Calculated properties

Compound	Symmetry	System	Theory	Result
L12 Pt3Sn	-	-	DFT (r2SCAN)	Fermi-level DOS projected onto Pt 5d orbitals (per eV per Pt atom) 0.38; Fermi-level DOS projected onto Sn 5s orbitals (per eV per Sn atom) 0.00; Fermi-level DOS projected onto Sn 5p orbitals (per eV per Sn atom) 0.067
InCr(BO3)2	R-3	(10-14) surface	r2SCAN+U+rVV10	surface IP 6.73 eV
BaCu2P2	I4/mmm	+2.4% biaxial strain in the (100) plane	DFT (r2SCAN)	cell volume per atom 19.9 Å³/atom
Na2AuGa3	Cm	-	hybrid DFT (HSE06)	theoretical Eg 0.00 eV
Rh6IrPd	#12	-	DFT (r2SCAN)	bandwidth of hyperbolic dispersion 0.00 eV; mean interband ε″ (800–2500 nm) 94
Pb4S2SeTe	#121	cell parameters taken from Hg4S2SeTe	DFT (r2SCAN)	mean NN distance 2.619 Å; average nearest-neighbor distance at the 4-coordinate Pb site 2.676 Å
Hf4CuGe	I422	-	DFT (r2SCAN)	ωp 3.22 eV; Fermi velocity vF (rms) 2.63 ×10⁵ m/s; ρ0λ product 14.1 ×10⁻¹⁶ Ω m²; minimum plasma frequency 2.68 eV; max. plasma freq. 4.09 eV; ρ × λ (best axis) 10.0 ×10⁻¹⁶ Ω m²
GdTaB4	#55	-	DFT (r2SCAN)	mass per unit volume 9.52 g cm⁻³; signed distance to the hull of all other phases (positive above) 86 meV per atom; cohesive energy of the solid 6.76 eV/atom; electronic DOS g(EF) 0.14 per eV per atom